First-principles data

crystal & space group & system & method & result \\
\hline
Sc3MoO7(110) surface & C222_1 & terminated by O over 2 O, from the bulk band edges & r²SCAN+U & surface electron affinity 5.09 eV \\
Mg14CdZnO16(010) surface & Pmmm & terminated by Mg4O4 over Mg3ZnO4, from the bulk band edges & HSE06 & surface electron affinity 0.59 eV \\
ordered W0.5Mo0.5S2(010) surface & Amm2 & terminated by 2 S over WMo, from the bulk band edges & HSE06 & surface electron affinity 4.11 eV \\
BaLaAgSe3(011) surface & Cmcm & terminated by Ag over Se, from the bulk band edges & r²SCAN+rVV10 & surface electron affinity 3.76 eV \\
AgNb2PS10 & C2/c & (100) surface, ending in S over 2 S, from the bulk band edges & r²SCAN+rVV10 & surface electron affinity 3.85 eV \\
Zr2TiSe6 & - & ultrathin sheet & HISS & electron affinity 5.09 eV \\
ordered Cd0.75Zn0.25S(110) surface & P-43m & terminated by CdZnS2 over S, from the bulk band edges & HSE06 & surface electron affinity 4.41 eV \\
VO2 & Pca21 & (010) surface, ending in O over V, O and O, from the bulk band edges & r²SCAN+U & surface electron affinity 5.90 eV \\
ordered Sn0.5Ge0.5Te(100) surface & Fdd2 & 19.4 Å thick & HISS+SOC & surface electron affinity 4.21 eV \\
HfGeO4(101) surface & I4_1/a & terminated by HfO over O, from the bulk band edges & r2SCAN & surface electron affinity 1.94 eV \\
RuSbTe(010) surface & P2_1 & terminated by Te over Ru, from the bulk band edges & r2SCAN & surface electron affinity 4.06 eV \\
K3Os(SO2)(CN)4·H2O(001) surface & P-1 & terminated by H (out of NH) over H, O, 2 K, 2 N, O, 2 C, N (out of NH) and S, from the bulk band edges & r²SCAN+rVV10 & surface electron affinity 2.28 eV \\
Cu2Al2TeS3 & C2 & (20-1) surface, ending in S over Al, from the bulk band edges & HSE06 & surface electron affinity 3.79 eV \\
Ca9Sn3O2(10-10) surface & P-3m1 & terminated by CaSn over 2 Ca, from the bulk band edges & HSE06 & surface electron affinity 3.08 eV \\
BaMo(BO3)2 & P-1 & (100) surface, ending in half a plane of O over B, O, half a plane of O and BaMo, from the bulk band edges & r²SCAN+U & surface electron affinity 4.55 eV \\
K3ZnH5(110) surface & I4/mcm & terminated by K2H2 over K, from the bulk band edges & r2SCAN & surface electron affinity 0.23 eV \\